Calculated properties

Formula; Symmetry; Case; Theory; Result
orthorhombic SiP2; Pbam; at 300 K; r²SCAN+rVV10; "100 × F_cubic/F_harmonic at classical thermal displacements 14; percentage share of four-phonon interactions in the scattering of heat-conducting phonons 7; tunnelling contribution as a percentage of thermal conductivity 0.00"
NaAc4Co3O12; Im-3, No. 204; -; r²SCAN+U; "Js 0.19 T; spin polarization at the Fermi level 42 %"